[DFT (r2SCAN)] cubic SrLa3 (space group Pm-3m) (remark: doubtful: it includes the strain energy of another functional's geometry): mixing energy relative to Sr and La in the Fm-3m structure = 137.6 meV atom⁻¹